Computed values

Formula & Space group & Functional & Volume [Å³ per atom] \\
\hline
Bi2SbS & R-3m, #166 & HSE06 & 28.1 \\